Calculated properties

* WSSe [P-6m2]: r²SCAN+D3(BJ) average volume per atom 19 A^3/atom
* Hf$_{6}$SnGeN$_{2}$ [C2/m], 2/2 superlattice: r²SCAN average volume per atom 17 A^3/atom
* monoclinic Cu$_{2}$SiS$_{3}$, under 5 GPa: HSE06 average volume per atom 17 A^3/atom
* TaSiSb [P4/nmm]: r²SCAN average volume per atom 18 A^3/atom
* Ba2Sr2Au3 [I213]: r²SCAN average volume per atom 34 A^3/atom
* Ca$_{x}$La$_{1-x}$VO$_{3}$ (x = 0.375) [Pnma], random substitutional alloy: r²SCAN+U average volume per atom 12 A^3/atom
* MnAl$_{2}$Si [P4$_{2}$/mnm]: r²SCAN average volume per atom 15 A^3/atom
* CaRuCuSi$_{2}$ [I$\bar{4}$m2]: PBEsol average volume per atom 16 A^3/atom